The point defect F_{O} in amorphous Al–O (40 at.% Al and 60 at.% O) (site-averaged, E_F at the VBM, chemical potentials referenced to molecular F2 and O2) was studied in r2SCAN meta-GGA (remark: the same calculation in HSE06 failed its lab check; a learned potential made the glass), where its formation energy in charge state +1 equals -2.12 eV, its formation energy in charge state 0 equals 2.37 eV and its formation energy in charge state -1 equals 5.95 eV.
Within r2SCAN shifted to the HSE06 gap, tetragonal calcium silver fluoride (CaAg2F8) (I422, tetragonal) is found to have a long-wavelength refractive index of 1.71, an optical dielectric constant of 2.92, an index of refraction n for 589 nm light of 1.76, a zero-frequency electronic birefringence Δn(0) of 0.152, a Δn at 589 nm of 0.173 and an Abbe number of 19.
The point defect In_{Ir}[0] (9-fold site) in tetragonal Ir5In2Sn5 intermetallic (I4mm, tetragonal) (36 atoms per supercell, pure elements as reference) was studied in r2SCAN meta-GGA, where its formation energy E_f equals 2.31 eV.
rhombohedral LaYSbAs (R3m, rhombohedral) was studied in r2SCAN+rVV10, where its shortest Y–As bond length equals 2.98 Å, its shortest La–As bond length equals 3.07 Å and its shortest Y–Sb bond length equals 3.09 Å.
Within r2SCAN meta-GGA, a (001) slab of orthorhombic Zn4Si10O23F2 (P21212, orthorhombic) (remark: perhaps lowered by a distortion) is found to have a surface energy σ of 1.11 J m⁻².
Within r2SCAN+U shifted to the HSE06 gap, monoclinic manganese zirconium fluoride (Mn2ZrF8) (C2/m, monoclinic) is found to have a refractive index n for 589 nm light polarised at 26° to the c axis of 1.53, a refractive index for 589 nm light polarised parallel to the b-axis of 1.55 and a refractive index at 589 nm in a direction 15° from the a axis of 1.56.
Within DFT-LDA, Bi2Sb2S3Te3 (Pm) (remark: doubtful: it includes the strain energy of another functional's geometry) is found to have a formation energy from the elements of -0.26 eV per atom.
Within r2SCAN+rVV10, rhombohedral BaPtCl6 (barium hexachloroplatinate) (R-3m, rhombohedral) is found to have an absolute value of the nuclear quadrupole coupling constant of chlorine of 54.0 MHz and a highest pure quadrupole resonance frequency of chlorine of 27.4 MHz.
hexagonal scandium gallium carbide (ScGa3C3) (P63/mmc, hexagonal) was studied in r2SCAN+rVV10, where its m_h* (harmonic average over directions) equals 0.365 m0.
rhombohedral CdAlAsSe (R3m, rhombohedral) was studied in MS2, where its calculated VBM–CBM gap equals 1.57 eV.
Within r2SCAN meta-GGA, rhombohedral calcium magnesium titanium oxide (CaMgTi2O6) (R3, rhombohedral) is found to have a frequency of the strongest IR mode of 294 1/cm, an intensity of the strongest IR band of 2500 km/mol, a total intensity of the IR-active modes of 11379 km/mol and a largest ω_LO among the polar modes of 786 1/cm.
Within HSE06 with spin–orbit coupling, holes in hexagonal SrZnOTe (P63mc, hexagonal) is found to have a (S²σ/τ)_max at T = 300 K of 6.1 ×10¹⁰ W/(m K² s), a (S²σ/τ)_max at T = 600 K of 13 ×10¹⁰ W/(m K² s) and a (S²σ/τ)_max at T = 900 K of 19 ×10¹⁰ W/(m K² s).
Fe2AlGe (P4/mmm) was studied in r2SCAN meta-GGA, where its plasma energy ħω_p equals 4.40 eV, its rms electron group velocity at E_F equals 3.47 ×10⁵ m/s, its bulk resistivity × electron mean free path equals 10.3 ×10⁻¹⁶ Ω m², its minimum plasma frequency equals 4.32 eV, its maximum plasma frequency equals 4.57 eV and its ρ × λ (best axis) equals 10.1 ×10⁻¹⁶ Ω m².
cubic LuV2Al20 intermetallic (Fd-3m, cubic) was studied in r2SCAN meta-GGA, where its λ at the reflectance dip equals 400 nm and its reflectance R(λ_dip) equals 64 %.
rhombohedral magnesium lanthanum tantalum selenide (Mg2LaTaSe6) (R-3, rhombohedral) was studied in r2SCAN meta-GGA, where its m_h* (harmonic average over directions) equals 0.280 m0.
Within HISS, a (001) slab of orthorhombic Pd3CuZn intermetallic (Cmcm, orthorhombic) (film 6.1 angstroms in thickness) (remark: doubtful: it includes the strain energy of another functional's geometry) is found to have a surface energy σ of 1.42 J m⁻².